First-principles data

According to HSE12s, a (101)-oriented surface of SrY₄In₅ (P4/mmm) (11.1 Å thick film) has a WF of 3.30 eV. At the r2SCAN meta-GGA level, Rb₂WSiN₄ (F-43m) shows a mean atomic volume of 17.3 Å³/atom. According to SevenNet-0 (machine-learned potential), In₂AsN (P4/mmm) has a highest Γ-point phonon frequency of the simulation cell of 228.6 cm⁻¹. At the r2SCAN meta-GGA level, Cr₃AlC₂ (P6₃/mmc) shows a u_rms of Cr along c at 298 K of 0.061 Å, a 298 K rms displacement ⟨u_⊥c²⟩^(1/2) of chromium atoms of 0.063 Å, a u_rms of Al along c at 298 K of 0.066 Å, a 298 K rms displacement ⟨u_⊥c²⟩^(1/2) of aluminum atoms of 0.086 Å, a u_rms of C along c at 298 K of 0.069 Å and a 298 K rms displacement ⟨u_⊥c²⟩^(1/2) of carbon atoms of 0.064 Å. At the r²SCAN+rVV10 with HSE06 band edges level, P63/mmc V2AlC(0001) on R3m GeTe(11-20) (remark: this method failed a lab check: a barrier's change between two metals on one substrate) shows an electron injection barrier of 0.41 eV. At the r2SCAN meta-GGA level, Sc₉Ni₅Ge₈ (Immm) shows a perceptual lightness L* of 74, a CIELAB a* of 2, a CIELAB yellow-blue coordinate b* of 7 and a C* (CIELAB color) of 7. According to Boltzmann equation in the hybrid HSE06, Al₂SnTe (I-42d) has an off-diagonal share of the lattice thermal conductivity at 300 K in an HSE06 BTE calculation of 1.00 %, a κ_L,max/κ_L,min at 300 K (HSE06, BTE) of 1.16, a lowest directional lattice thermal conductivity at 300 K from the Boltzmann transport equation with HSE06 of 16.45 W/(m K), an average phonon linewidth-to-frequency ratio at 300 K from the Boltzmann transport equation with HSE06 of 0.70 % and an orientation-averaged phonon thermal conductivity at 300 K calculated with the HSE06 hybrid functional of 18.2 W/(m K). According to G0W0@r²SCAN, with spin-orbit coupling where it matters, averaged at 300 K, over all directions, alpha-Ga2O3 (R-3c) (start: r²SCAN, carriers: electrons) has a mean effective mass of conduction electrons from one-shot GW of 0.25 m_e. According to r2SCAN meta-GGA, Cs₃SiF₇ (P4/mbm) has an energy above the ground-state hull of 0.0 meV atom⁻¹, a cohesive energy of 4.50 eV/atom and a volumetric mass density of 4.42 g/cm³. According to MACE-MPA-0 (machine-learned potential), Fe₇Ni (Cmmm) has a mean atomic volume of 11.9 Å³/atom. According to HSE06 hybrid DFT, LiNdGe (P-62m) has an intrinsic S at 300 K of -37 uV/K, an intrinsic S at 600 K of -40 uV/K and an intrinsic S at 900 K of -32 uV/K. At the r²SCAN+rVV10 level, Sr2Zn2Sb3 (C2/m) shows a calculated SOC-corrected minimum direct gap of 0.13 eV. At the DFT-LDA level, Cu3N (Pm-3m) (remark: the highest polar mode's) shows a Γ-point TO mode frequency of 703 cm⁻¹. According to r2SCAN meta-GGA, CaCoSi₃ (Cmmm) has a DOS at the Fermi level of 0.50 per eV per atom. At the HSE06 hybrid DFT level, La₄NiPdN₄ (Cmmm) ((001) in-plane biaxial strain of +2.4%) (remark: doubtful: the average over energy may be far from the value at the Fermi level itself, and can even change the other way) shows a DOS within ~0.2 eV of E_F of 0.042 states/eV per atom. At the r²SCAN with HSE06 band edges level, the Ni_In defect in InSbO₄ (indium antimonate) (P2₁/c) (defect formation energy minimized over growth conditions) shows an E_form at the VBM (q = +1) of 0.28 eV, an E_form at the VBM (q = 0) of 1.25 eV and an E_form at the VBM (q = -1) of 3.05 eV.